Simulation summary

Fe₂ScB₂ (space group I4/mmm); DFT (r2SCAN); mean Bader charge on scandium atoms 1.65 e; mean Bader charge on iron atoms 0.09 e; mean Bader charge on boron atoms -0.91 e
IrCr₅ (space group Cmmm); DFT (r2SCAN); unscreened free-carrier plasma energy ħω_p 3.04 eV; minimum unscreened plasma energy over polarizations 2.69 eV; ħω of the lowest plasmon 13.01 eV; solar absorptivity of the opaque material 44 %; visible transmittance T_vis at a film thickness of 10 nm 20 %; width of the energy range where the principal components of Re ε differ in sign 0.00 eV
Mg4Ag3Zn (space group R-3m); DFT (r2SCAN); intensity reflection coefficient at 450 nm 85 %; intensity reflection coefficient at 550 nm 85 %; intensity reflection coefficient at 633 nm 82 %; intensity reflection coefficient at 650 nm 81 %
ReMgPb₂O₆ (space group Fm3̄m); DFT (r2SCAN); total magnetic moment per atom 0.10 Bohr magnetons per atom
Zn₂CuNiLa (space group Imm2); DFT (r2SCAN); density of states at the Fermi energy 0.49 per eV per atom
MnAsTe₂ (space group R3̄m), m/n superlattice, m = 1, n = 1; DFT (PBEsol); total magnetic moment per atom 1.08 Bohr magnetons per atom
tungsten trioxide (001) on a magnesium scandium sulfide (100) substrate; r2SCAN+rVV10 with HSE06 band edges; valence-band offset (WO₃ minus MgSc₂S₄) -2.33 eV; conduction-band offset (WO₃ minus MgSc₂S₄) -3.27 eV
NbBaF₇ (space group P2₁/m); DFT (r2SCAN); hole Fröhlich coupling constant 14.4; averaged LO-phonon energy ELO 39 meV